{"compound": "TaCu4Al5", "space_group": "P4/mmm, No. 123", "method": "PBEsol", "unit cell volume (Z = 1) [Å³]": 136.0}
{"compound": "Hf2GaSi", "space_group": "Pmn2_1, No. 31", "method": "PET-OMat-S (machine-learned potential)", "volume of the unit cell (8 atoms) [Å³]": 143.7}
{"compound": "Cd4Se3Te", "space_group": "Pmmm, No. 47", "method": "PBEsol", "unit cell volume [Å³]": 187.9, "number of formula units Z": 1, "volume per atom [Å³]": 23.48}
{"compound": "TiPtS2Te2", "space_group": "P1, No. 1", "method": "r²SCAN+rVV10", "volume of the conventional unit cell (Z = 1) [Å³]": 136.9}
{"compound": "PdTeI4", "space_group": "P2_1/c, No. 14", "method": "optB86b-vdW", "unit cell volume (12 atoms) [Å³]": 430.0}
{"compound": "Li2RuIn", "space_group": "F-43m, No. 216", "method": "LDA", "unit cell volume [Å³]": 236.6, "number of atoms in the cell": 16}
{"compound": "ZnGa4SnSi3O15", "space_group": "P2_1/m, No. 11", "method": "HSE06", "unit cell volume (Z = 2) [Å³]": 595.2}
{"compound": "PdTe3", "space_group": "P-3m1, No. 164", "method": "r²SCAN", "volume of the unit cell [Å³]": 321.8, "number of atoms in the cell": 12, "volume per atom [Å³]": 26.82}
{"compound": "WTi3Si2Ge2", "space_group": "Pm, No. 6", "method": "MACE-MPA-0 (machine-learned potential)", "remark": "doubtful: it relaxed to a cell whose proportions differ from the given one's by over 8%", "unit cell volume [Å³]": 125.0, "number of atoms in the cell": 8}
{"compound": "ZrAg2In", "space_group": "P4mm", "method": "r²SCAN+D3(BJ)-ATM", "conventional cell volume [Å³]": 77.69, "number of atoms in the cell": 4}
{"compound": "MgSrCaFeO6", "space_group": "F-43m", "method": "r²SCAN", "unit-cell volume [Å³]": 501.2, "number of formula units Z": 4, "volume per atom [Å³]": 12.53}
{"compound": "PtS", "space_group": "P4_2/mmc, No. 131", "method": "PBEsol", "conventional cell volume (4 atoms) [Å³]": 73.06}